Simulation summary

crystal  symmetry  case  experiment  method  remark  result
Na3Li2Hg3  P63/mcm  -  -  r2SCAN+rVV10  -  mean atomic volume 22.9 A^3/atom
monoclinic ordered W0.5Mo0.5O3  P2_1, No. 4  +1.5% uniaxial strain along [010]  -  GGA-PBEsol  -  cell parameter a 3.891 Å; b-axis length 7.703 Å; lattice parameter c 7.390 Å; crystallographic density Dx 5.634 g/cm3; average nearest-neighbor distance 1.785 Å
orthorhombic titanium monosilicide(1 0 0) surface  Cmmm, No. 65  10.8 Å film  -  DFT-LDA  doubtful: it includes the strain energy of another functional's geometry  surface energy per unit area 1.91 J/m²
cubic manganese dioxide  Pa-3, No. 205  -  MnO2 (phase not stated): density = 5.03 g/cm³ (298 K)  r2SCAN+U  -  crystallographic density Dx 4.46 g/cm3; formation energy with respect to competing phases 606 meV/atom
trigonal vanadium diselenide  P-3m1, No. 164  ultrathin sheet, 1 layer  -  vdW-DF  -  cleavage energy 0.28 J/m²
orthorhombic AlCrO2Cl2  Pmm2, No. 25  ultrathin sheet, 2 layers  -  rev-vdW-DF2  -  cleavage energy 0.23 J/m²
monoclinic Cs3Mn2F9 (cesium manganese fluoride)  Cm, No. 8  -  -  r2SCAN+U+rVV10  -  mean atomic volume 18.4 A^3/atom
YCu  Cmcm  -  -  r²SCAN  -  hyperbolic window width ΔE 0.00 eV; CIE 1976 a,b chroma 13; lightness L* 81; a* (+ red, − green) 1; colour coordinate b* 13; minimum plasma frequency over polarization directions 3.36 eV
Rb3Mn2O4  Cmcm  -  -  PBE+U  -  magnetic moment 0.78 μ_B/atom
hexagonal intermetallic Li2SrSn  P6_3mc, No. 186  -  -  HSE  -  computed minimum vertical gap between the valence and conduction bands 0.50 eV; formation energy with respect to competing phases 39 meV/atom
rock-salt tantalum carbide  Fm-3m, No. 225  +2.4% uniaxial strain along [001]  unstrained TaC (Fm-3m): electron–phonon coupling constant = 0.62; unstrained TaC (cubic face-centered, Fm-3m): resistivity = 24 μΩ cm  GGA-PBEsol  -  300 K lattice-scattering resistivity in the basal plane 15.30 micro-ohm cm; electron-phonon mass enhancement parameter λ 0.869; electron mean free path (EMFP) at 300 K 4.199 nm
hexagonal intermetallic Co3Pd  P-6m2, No. 187  -  -  PET-OMat-S (machine-learned potential)  -  lowest zone-center optical phonon frequency (negative if imaginary) 90.50 cm-1